First-principles data

Q: What does PET-MAD, harmonic, at constant volume, on a structure that the potential relaxed and DFT didn't give for Ru3As2 in No. 12?
A: The harmonic phonon heat capacity at 298 K calculated with a machine-learned potential is 117.5 J/(mol K).

Task: estimate the r²SCAN result for VFe3Ga in No. 63.
Answer: energy above the convex hull 29 meV per atom, cohesive energy of the solid 4.43 eV atom⁻¹, density of states at the Fermi level 0.60 per eV per atom, unrenormalised electronic heat capacity coefficient 7.05 mJ/(mol K²) and calculated density 7.72 g/cm3

Q: What does r2SCAN+U give for NiCo3F8 in No. 1?
A: The C_V at 50 K is 52 J/(mol K), the C_V at 100 K is 132 J/(mol K), the C_V at 200 K is 222 J/(mol K), the C_V at 298 K is 257 J/(mol K), the C_V at 600 K is 288 J/(mol K) and the C_V at 1000 K is 295 J/(mol K).

Task: estimate the PBEsol+DMFT result for Fe6SiGe2 in No. 189.
Answer: Sommerfeld coefficient γ 233.01 mJ/(mol K²)

Task: estimate the r²SCAN result for La2NiPtN in No. 11.
Answer: energy above the convex hull 95 meV per atom, cohesive energy of the solid 5.64 eV atom⁻¹, density of states at the Fermi level 0.54 per eV per atom, unrenormalised electronic heat capacity coefficient 6.40 mJ/(mol K²), calculated density 8.99 g/cm3 and E_form (SOC) -1.032 eV atom⁻¹

Task: estimate the r²SCAN result for LaNi10Si2 in No. 129.
Answer: energy above the convex hull 42 meV per atom, cohesive energy of the solid 4.96 eV atom⁻¹, density of states at the Fermi level 0.57 per eV per atom, unrenormalised electronic heat capacity coefficient 17.6 mJ/(mol K²) and calculated density 8.23 g/cm3

Task: estimate the r2SCAN+rVV10 result for a-Si0.71Ba0.29O1.71 (remark: a learned potential made the glass).
Answer: vibrational entropy at 300 K 2.23 k_B per atom and phonon zero-point energy 90.1 meV per atom

Task: estimate the r²SCAN result for Mg3PtAg2 in No. 164.
Answer: energy above the convex hull 5 meV per atom, cohesive energy of the solid 3.21 eV atom⁻¹, density of states at the Fermi level 0.30 per eV per atom, unrenormalised electronic heat capacity coefficient 4.26 mJ/(mol K²), calculated density 7.85 g/cm3 and E_form (SOC) -0.439 eV atom⁻¹